When Sc2GeTe4 (space group C2/m) is calculated with r²SCAN+rVV10, the root mean square displacement (RMSD) of Sc along the crystallographic a axis at 298 K is 0.117 angstrom, the b-axis RMS displacement of Sc at 298 K is 0.108 angstrom, the rms displacement of Sc along c at 298 K is 0.105 angstrom, the root mean square displacement (RMSD) of Ge along the crystallographic a axis at 298 K is 0.148 angstrom, the b-axis RMS displacement of Ge at 298 K is 0.137 angstrom and the rms displacement of Ge along c at 298 K is 0.144 angstrom.
We ran r²SCAN+U on CrO6SbTi (space group P42nm, tetragonal) and found that its rms displacement of O along c at 298 K is 0.061 angstrom and its root mean square atomic displacement (O, ⊥ c, 298 K) is 0.072 angstrom.
We ran r²SCAN+U on LiCoF4 (space group P21/c) and found that its root mean square displacement (RMSD) of F along the crystallographic a axis at 298 K is 0.106 angstrom, its b-axis RMS displacement of F at 298 K is 0.110 angstrom and its rms displacement of F along c at 298 K is 0.106 angstrom.
When AlB6BiO18Sr6 (space group R-3, rhombohedral) is calculated with r2SCAN, the rms displacement of Sr along c at 298 K is 0.087 angstrom, the root mean square atomic displacement (Sr, ⊥ c, 298 K) is 0.087 angstrom, the rms displacement of Bi along c at 298 K is 0.071 angstrom, the root mean square atomic displacement (Bi, ⊥ c, 298 K) is 0.081 angstrom, the rms displacement of Al along c at 298 K is 0.066 angstrom and the root mean square atomic displacement (Al, ⊥ c, 298 K) is 0.072 angstrom.
We ran r2SCAN on CuGaO4Pt (space group Imma, orthorhombic) and found that its root mean square displacement (RMSD) of Ga along the crystallographic a axis at 298 K is 0.062 angstrom, its b-axis RMS displacement of Ga at 298 K is 0.069 angstrom, its rms displacement of Ga along c at 298 K is 0.065 angstrom, its root mean square displacement (RMSD) of O along the crystallographic a axis at 298 K is 0.070 angstrom, its b-axis RMS displacement of O at 298 K is 0.069 angstrom and its rms displacement of O along c at 298 K is 0.070 angstrom.
When AcLaO2Te (space group I4mm, tetragonal) is calculated with r2SCAN, the rms displacement of La along c at 298 K is 0.082 angstrom, the root mean square atomic displacement (La, ⊥ c, 298 K) is 0.078 angstrom, the rms displacement of Ac along c at 298 K is 0.082 angstrom, the root mean square atomic displacement (Ac, ⊥ c, 298 K) is 0.075 angstrom, the rms displacement of O along c at 298 K is 0.098 angstrom and the root mean square atomic displacement (O, ⊥ c, 298 K) is 0.083 angstrom.
When C2LaLiO6 (space group C2/c, monoclinic) is calculated with r2SCAN, the root mean square displacement (RMSD) of Li along the crystallographic a axis at 298 K is 0.121 angstrom, the b-axis RMS displacement of Li at 298 K is 0.117 angstrom, the rms displacement of Li along c at 298 K is 0.110 angstrom, the root mean square displacement (RMSD) of La along the crystallographic a axis at 298 K is 0.072 angstrom, the b-axis RMS displacement of La at 298 K is 0.076 angstrom and the rms displacement of La along c at 298 K is 0.084 angstrom.
We ran r²SCAN+rVV10 on Mg4SSe3 (space group Pmn21, orthorhombic) and found that its root mean square displacement (RMSD) of S along the crystallographic a axis at 298 K is 0.109 angstrom, its b-axis RMS displacement of S at 298 K is 0.111 angstrom and its rms displacement of S along c at 298 K is 0.114 angstrom.
When Sc3CuO (space group Cmcm) is calculated with r2SCAN, the root mean square displacement (RMSD) of Sc along the crystallographic a axis at 298 K is 0.075 angstrom, the b-axis RMS displacement of Sc at 298 K is 0.081 angstrom, the rms displacement of Sc along c at 298 K is 0.078 angstrom, the root mean square displacement (RMSD) of Cu along the crystallographic a axis at 298 K is 0.106 angstrom, the b-axis RMS displacement of Cu at 298 K is 0.085 angstrom and the rms displacement of Cu along c at 298 K is 0.093 angstrom.
When LaI3 (space group Cmcm) is calculated with r²SCAN+rVV10, the root mean square displacement (RMSD) of La along the crystallographic a axis at 298 K is 0.097 angstrom, the b-axis RMS displacement of La at 298 K is 0.140 angstrom, the rms displacement of La along c at 298 K is 0.116 angstrom, the root mean square displacement (RMSD) of I along the crystallographic a axis at 298 K is 0.125 angstrom, the b-axis RMS displacement of I at 298 K is 0.134 angstrom and the rms displacement of I along c at 298 K is 0.126 angstrom.
We ran r²SCAN+U on LaVO3 (space group P21/c) and found that its root mean square displacement (RMSD) of O along the crystallographic a axis at 298 K is 0.083 angstrom, its b-axis RMS displacement of O at 298 K is 0.088 angstrom and its rms displacement of O along c at 298 K is 0.083 angstrom.
When ferrous dithionate (space group P-1, triclinic) is calculated with r²SCAN+U, the root mean square displacement (RMSD) of Fe along the crystallographic a axis at 298 K is 0.101 angstrom, the b-axis RMS displacement of Fe at 298 K is 0.096 angstrom, the rms displacement of Fe along c at 298 K is 0.110 angstrom, the root mean square displacement (RMSD) of S along the crystallographic a axis at 298 K is 0.104 angstrom, the b-axis RMS displacement of S at 298 K is 0.107 angstrom and the rms displacement of S along c at 298 K is 0.108 angstrom.
When As4GeSiZn2 (space group I-4, tetragonal) is calculated with r2SCAN, the rms displacement of As along c at 298 K is 0.086 angstrom and the root mean square atomic displacement (As, ⊥ c, 298 K) is 0.085 angstrom.
When AgIn2AsS2 (space group I-4m2) is calculated with r²SCAN+rVV10, the rms displacement of S along c at 298 K is 0.122 angstrom and the root mean square atomic displacement (S, ⊥ c, 298 K) is 0.133 angstrom.
We ran r2SCAN on Ba3GeMgN4 (space group Pnna, orthorhombic) and found that its root mean square displacement (RMSD) of Ge along the crystallographic a axis at 298 K is 0.075 angstrom, its b-axis RMS displacement of Ge at 298 K is 0.071 angstrom, its rms displacement of Ge along c at 298 K is 0.079 angstrom, its root mean square displacement (RMSD) of N along the crystallographic a axis at 298 K is 0.106 angstrom, its b-axis RMS displacement of N at 298 K is 0.086 angstrom and its rms displacement of N along c at 298 K is 0.107 angstrom.
When O9Sr3TiV2 (space group C2, monoclinic) is calculated with r²SCAN+U, the root mean square displacement (RMSD) of Sr along the crystallographic a axis at 298 K is 0.079 angstrom, the b-axis RMS displacement of Sr at 298 K is 0.079 angstrom, the rms displacement of Sr along c at 298 K is 0.079 angstrom, the root mean square displacement (RMSD) of Ti along the crystallographic a axis at 298 K is 0.059 angstrom, the b-axis RMS displacement of Ti at 298 K is 0.058 angstrom and the rms displacement of Ti along c at 298 K is 0.059 angstrom.
When BaCuO2(O2) (space group P-1) is calculated with r2SCAN, the root mean square displacement (RMSD) of Ba along the crystallographic a axis at 298 K is 0.099 angstrom, the b-axis RMS displacement of Ba at 298 K is 0.097 angstrom, the rms displacement of Ba along c at 298 K is 0.113 angstrom, the root mean square displacement (RMSD) of Cu along the crystallographic a axis at 298 K is 0.110 angstrom, the b-axis RMS displacement of Cu at 298 K is 0.088 angstrom and the rms displacement of Cu along c at 298 K is 0.104 angstrom.
We ran r²SCAN+U on CoNd2O14S2Te2 (space group P-1, triclinic) and found that its root mean square displacement (RMSD) of Te along the crystallographic a axis at 298 K is 0.083 angstrom, its b-axis RMS displacement of Te at 298 K is 0.096 angstrom, its rms displacement of Te along c at 298 K is 0.089 angstrom, its root mean square displacement (RMSD) of S along the crystallographic a axis at 298 K is 0.102 angstrom, its b-axis RMS displacement of S at 298 K is 0.090 angstrom and its rms displacement of S along c at 298 K is 0.087 angstrom.